compound	space group	functional	unit-cell volume (Z = 2) [Å³]	volume per atom [Å³]
Ti3Pt3Ge2Si	#44	MACE-MPA-0 (machine-learned potential)	318.4	17.69